First-principles data

| crystal | space group | functional | result |
|---|---|---|---|
| Ga4Se3S5 | P1 | GGA-PBEsol | volume of the conventional unit cell 269.5 Å³; number of formula units Z 1; volume per atom 22.46 Å³ |
| InScB2P4 | I-42m, No. 121 | r²SCAN | volume of the conventional unit cell 274.5 Å³; number of atoms in the cell 16 |
| LiBe4Al3N6 | P-3m1 | r²SCAN | volume of the conventional unit cell (Z = 1) 115.2 Å³ |
| InGa3N4 | P3m1 | GGA-PBEsol | volume of the conventional unit cell 98.78 Å³; number of formula units Z 1 |